Computed values

Task: estimate the r²SCAN with HSE06 band edges result for Al3Cr on amorphous SiO2 (remark: a learned potential made the glass; doubtful).
Answer: hole barrier 5.321 eV

Q: What does r²SCAN+rVV10 give for melt-quenched amorphous Sn₂₇Zn₉.₅O₆₃.₅ (remark: a learned potential made the glass)?
A: The harmonic heat capacity (100 K) is 0.169 J/(g K), the harmonic heat capacity (150 K) is 0.249 J/(g K), the harmonic heat capacity (200 K) is 0.312 J/(g K), the harmonic heat capacity (250 K) is 0.359 J/(g K), the harmonic heat capacity (300 K) is 0.393 J/(g K) and the harmonic heat capacity (400 K) is 0.437 J/(g K).

Task: estimate the r²SCAN + spin-orbit coupling result for orthorhombic P1 Pd1 S1 (Pbcn, orthorhombic) (remark: The undoped crystal's own electrons and holes change the coefficient by 10 μV/K or more up to 10¹⁹ per cm³ at 900 K, and the second set's often at heavier doping and lower temperature too. Those values, of which some even have their sign reversed, hang on the gap, and on giving electrons and holes the same relaxation time. r2SCAN usually makes a gap too narrow. HSE06 gives these bands a gap of 1.80 eV).
Answer: undoped conductivity over relaxation time (600 K) 0.0011 ×10¹⁸ per Ω m s and undoped conductivity over relaxation time (900 K) 0.045 ×10¹⁸ per Ω m s

Q: What does r²SCAN with HSE06 band edges give for an interstitial H atom in α-PbO2-type SnO₂ (in the growth regime where the defect forms most readily)?
A: The formation energy with Fermi level in mid gap is -0.90 eV.

Q: What does DFT (r2SCAN) give for monoclinic yttrium indium oxide (YIn₃O₆) (P2/c, monoclinic)?
A: The density is 6.48 g/cm³, the energy above competing phases is 22 meV/atom and the cohesive energy is 5.17 eV/atom.

Task: estimate the r²SCAN+rVV10 shifted to the HSE06 gap result for monoclinic Cl5 H1 Np1 (C2/c, monoclinic).
Answer: refractive index at 589 nm (perpendicular to the bc plane) 1.76, refractive index at 589 nm (along b) 1.85 and refractive index at 589 nm (along c) 1.96

Q: What does r²SCAN+rVV10 give for monoclinic S1 Se1 Tl1 (C2, monoclinic)?
A: The distance to the next valence band is 0.63 eV.

Task: estimate the r²SCAN+U result for PbMn2SnO8 (Cmmm).
Answer: nearest neighbours (Mn–O) 1.88 Å, nearest neighbours (Sn–O) 2.02 Å and nearest neighbours (Pb–O) 2.12 Å

Task: estimate the DFT (r2SCAN) result for tetragonal Cu3 Sc3 Se8 Si1 (P4̄, tetragonal).
Answer: lowest optical phonon at the zone centre (negative if imaginary) 38.32 cm⁻¹

Q: What does PBEsol+D3(BJ) give for LaCuTe (P4/nmm)?
A: The calculated band gap is 0.00 eV.

Q: What does r²SCAN+rVV10 give for an atomically thin sheet of orthorhombic intermetallic ZrNiBi (Cmcm, orthorhombic) (1L)?
A: The cleavage energy is 0.53 J/m².

Q: What does r²SCAN+rVV10 give for rhombohedral magnesium zinc chloride (Mg₃ZnCl₈) (R3̄m, rhombohedral)?
A: The energy above hull is 7 meV/atom, the cohesive energy is 3.49 eV/atom and the density is 2.67 g/cm³.

Q: What does DFT (r2SCAN) give for monoclinic lithium manganese palladium oxide (Li₃MnPdO₆) (C2, monoclinic)?
A: The nearest neighbours (Mn–O) is 1.88 Å, the nearest neighbours (Pd–O) is 1.97 Å and the nearest neighbours (Li–O) is 2.00 Å.

Task: estimate the r²SCAN+rVV10 result for monoclinic sodium lead uranium telluride (Na₂PbUTe₄) (P2/m, monoclinic).
Answer: distance to the next valence band of its spin 0.15 eV

Q: What does DFT (r2SCAN) give for RaSrPdO2F2 (I4mm)?
A: The nearest neighbours (Pd–O) is 2.06 Å, the nearest neighbours (Sr–F) is 2.51 Å and the nearest neighbours (Ra–F) is 2.69 Å.

Task: estimate the DFT (r2SCAN) result for the dilute limit of Pb doping in orthorhombic titanium iron germanide (TiFeGe₂) (Pbam, orthorhombic).
Answer: heat of solution of Pb 1.36 eV, heat of solution of Pb at saturation 1.36 eV and change of volume by one atom of Pb 10.3 Å³